compound & space group & system & theory & remark & surface energy [J/m²] \\
\hline
YSO & Cmce, No. 64 & (110) surface, thickness t = 7.7 Å & r2SCAN & - & 1.17 \\
CrLaTeO$_6$ & P-31c, No. 163 & (10-12) surface, terminated by 2 O, with 2 O and CrTe beneath & r²SCAN+U & - & 1.18 \\
B2 HfCo & Pm-3m & (210) surface & r2SCAN & - & 2.52 \\
ZnCu$_2$GeTe$_2$S$_2$ & P1, No. 1 & (110) surface & r²SCAN+rVV10 & may be polar & 0.59 \\